Within DFT-r2SCAN, Ti2TaNb2B6 (Cmmm) is found to have an EFG tensor eigenvalue V<sub>zz</sub> for Ti of -1.09 ×10²¹ V/m², a titanium electric field gradient (EFG) asymmetry parameter of 0.67, an absolute value of the nuclear quadrupole coupling constant of titanium of 6.50 MHz, a Ti NQR frequency ν<sub>NQR</sub> (highest line) of 1.33 MHz, an EFG tensor eigenvalue V<sub>zz</sub> for Ta of 12.7 ×10²¹ V/m² and a tantalum electric field gradient (EFG) asymmetry parameter of 0.82. B6 Ba6 O18 Sr1 Zr1 (R-3, rhombohedral) was studied in DFT-r2SCAN, where its EFG tensor eigenvalue V<sub>zz</sub> for B equals 2.59 ×10²¹ V/m², its boron electric field gradient (EFG) asymmetry parameter equals 0.36, its absolute value of the nuclear quadrupole coupling constant of boron equals 2.55 MHz and its B NQR frequency ν<sub>NQR</sub> (highest line) equals 1.30 MHz. Within r2SCAN+rVV10, Ag1 Ba1 Sb1 (P-6m2, hexagonal) is found to have an EFG tensor eigenvalue V<sub>zz</sub> for Sb of -14.3 ×10²¹ V/m², an antimony electric field gradient (EFG) asymmetry parameter of 0.00, an absolute value of the nuclear quadrupole coupling constant of antimony of 187 MHz and a Sb NQR frequency ν<sub>NQR</sub> (highest line) of 56.2 MHz. Co2 Fe1 Se4 (C2/m, monoclinic) was studied in DFT-r2SCAN, where its EFG tensor eigenvalue V<sub>zz</sub> for Co equals 1.39 ×10²¹ V/m², its cobalt electric field gradient (EFG) asymmetry parameter equals 0.14, its absolute value of the nuclear quadrupole coupling constant of cobalt equals 14.1 MHz, its Co NQR frequency ν<sub>NQR</sub> (highest line) equals 3.01 MHz, its EFG tensor eigenvalue V<sub>zz</sub> for Fe equals 12.0 ×10²¹ V/m² and its iron electric field gradient (EFG) asymmetry parameter equals 0.14. Cs1 F6 K1 Th1 (P-31c, trigonal) was studied in DFT-r2SCAN, where its EFG tensor eigenvalue V<sub>zz</sub> for F equals 0.76 ×10²¹ V/m² and its fluorine electric field gradient (EFG) asymmetry parameter equals 0.21. CsCeHg2Br8 (P-1) was studied in r2SCAN+rVV10, where its EFG tensor eigenvalue V<sub>zz</sub> for Cs equals -5.63 ×10²¹ V/m², its cesium electric field gradient (EFG) asymmetry parameter equals 0.40, its absolute value of the nuclear quadrupole coupling constant of cesium equals 0.467 MHz and its Cs NQR frequency ν<sub>NQR</sub> (highest line) equals 0.098 MHz. Ba1 Ru1 Sn3 (I4mm, tetragonal) was studied in DFT-r2SCAN, where its EFG tensor eigenvalue V<sub>zz</sub> for Ba equals 2.12 ×10²¹ V/m², its barium electric field gradient (EFG) asymmetry parameter equals 0.00, its absolute value of the nuclear quadrupole coupling constant of barium equals 12.1 MHz, its Ba NQR frequency ν<sub>NQR</sub> (highest line) equals 6.06 MHz, its EFG tensor eigenvalue V<sub>zz</sub> for Ru equals 2.88 ×10²¹ V/m² and its ruthenium electric field gradient (EFG) asymmetry parameter equals 0.00. Within r2SCAN+U, As4 Ba2 Fe2 O11 (I4/mcm, tetragonal) is found to have an EFG tensor eigenvalue V<sub>zz</sub> for Ba of -4.16 ×10²¹ V/m², a barium electric field gradient (EFG) asymmetry parameter of 0.91, an absolute value of the nuclear quadrupole coupling constant of barium of 23.7 MHz, a Ba NQR frequency ν<sub>NQR</sub> (highest line) of 13.4 MHz, an EFG tensor eigenvalue V<sub>zz</sub> for Fe of -1.54 ×10²¹ V/m² and an iron electric field gradient (EFG) asymmetry parameter of 0.00.